Calculated properties

Ga substituting for In in Sr2Cu3InGe4 (P-4m2) (1 in 4) was studied in DFT (r2SCAN), where its density of states within about 0.4 eV of the Fermi level equals 0.308 states/eV per atom.

Within r²SCAN+rVV10 and r²SCAN, Zn(IO₃)(OH) (No. 9) is found to have an electron Frohlich coupling of 5.01, an electron polaron binding of 203 meV, a hole Frohlich coupling of 5.50 and a mean longitudinal polar phonon of 37 meV.

Within DFT (r2SCAN), Sc₂MgNb (No. 123) is found to have a mean Bader charge (Sc) of 1.07 e, a mean Bader charge (Mg) of -0.51 e and a mean Bader charge (Nb) of -1.62 e.

Within SevenNet-0 (machine-learned potential), ordered MnRu₂Si₀.₅Ge₀.₅ (No. 123) is found to have a volume of 13.3 Å³ per atom.

Within DFT-PBEsol, a (111) slab of Rh₃Ga (No. 221) (8.8-Å-thick slab) is found to have a surface energy of 1.73 J/m².

Within r²SCAN+rVV10, BaAgSeI (No. 166) is found to have a volume of 34.4 Å³ per atom.

Within r²SCAN+D3(BJ), BaCd₂Sb (No. 99) is found to have an energy of formation of -0.45 eV per atom.

Within r²SCAN+U and HSE06, Mg₂FeNbO₆ (No. 146) is found to have a largest shear thickness coupling k2 of 17.6 %, a largest clamped film e31f of 1.64 C/m² and a largest harvesting figure of 13.2 GPa.

Se(10-10) on a Si₂N₂O(110) substrate, coincidence cell 3 was studied in r²SCAN+rVV10, where its work of separation equals 0.660 J/m², its shortest distance across equals 2.45 Å and its interface dipole equals -1.20 eV.

Within r²SCAN+rVV10, Rb₂LiDyBr₆ (No. 225) is found to have a highest NQR line (Br) of 32.0 MHz.

Within DFT (r2SCAN), Sr₂Mg₁₅Zn₂ (No. 166) is found to have a bulk modulus of 35 GPa.

Within DFT (r2SCAN), Pd₄Al₃Ge (No. 146) is found to have a mean linear thermal expansion at 300 K in the full quasi-harmonic approximation by r2SCAN of 13.1 10⁻⁶/K and a share of the positive part of the expansion at 300 K that modes with a negative Grüneisen parameter cancel, by r2SCAN of 0.00 %.

Within r²SCAN+rVV10, Fr₂LiBiBr₆ (No. 225) is found to have an energy above hull of 0.0 meV/atom, a density of 5.50 g/cm³ and a formation energy with spin-orbit coupling of -1.498 eV/atom.

Within DFT (r2SCAN), Ba₅Sr₆ (No. 71) is found to have a resistivity times mean free path along worst axis of 97.6 ×10⁻¹⁶ Ω m² and a spin polarisation of current of 22 %.

W₃₆Si₁₄N₅₀ glass was studied in DFT (r2SCAN) (remark: a learned potential made the glass), where its harmonic heat capacity (500 K) equals 0.282 J/(g K) and its harmonic heat capacity (600 K) equals 0.293 J/(g K).

Within HSE06+SOC, Mg₃HfTi₂N₆ (No. 12) is found to have a undoped Seebeck coefficient (900 K) of -204 μV/K.

Within DFT-PBEsol, Sr₆AgPt (No. 143) is found to have a calculated band gap of 0.00 eV.

NbPd₄Cu₅ (No. 2) was studied in DFT (r2SCAN), where its states at the Fermi level per eV per atom of its element (Nb 4d) equals 1.47, its states at the Fermi level per eV per atom of its element (Pd 4d) equals 0.25 and its states at the Fermi level per eV per atom of its element (Cu 3d) equals 0.14.

Within DFT-PBEsol, CsLiHfF₆ (No. 149) is found to have a lowest optical phonon at the zone centre (negative if imaginary) of 44.88 cm⁻¹, a mean electronic relative permittivity of 2.050, a long-wavelength refractive index (mean over directions) of 1.432 and a birefringence (extraordinary less ordinary index) of 0.000.

Within r²SCAN+U, LiAgCoCl6 (C2/c) is found to have an energy of formation of -0.90 eV per atom.

Hf3FeCo2N (Fd-3m) (j: 1.05, double counting: fixed, kelvin: 600) was studied in r²SCAN+DMFT at 600 K with J = 1.05 eV and a fixed double counting, paramagnetic, where its paramagnet's gap by DMFT equals 0.0 eV and its largest instantaneous local moment along one axis by DMFT equals 2.34 μB.

Rh₃In₃Sn (No. 166) was studied in DFT (r2SCAN), where its reflectance (450 nm) equals 41 %, its reflectance (550 nm) equals 51 %, its reflectance (633 nm) equals 53 % and its reflectance (650 nm) equals 53 %.

NbOCl₃ (No. 113) was studied in DFT (r2SCAN), where its refractive indices for light polarised (across c) equals 1.933 and its refractive indices for light polarised (along c) equals 2.020.

C22H16N2O2 (P-1) was studied in r²SCAN+rVV10, where its gap slope with pressure equals -85.0 meV/GPa, its calculated gap slope with log volume equals 1.31 eV, its calculated least direct gap slope with log volume equals 1.02 eV and its hydrostatic bulk modulus equals 15.4 GPa.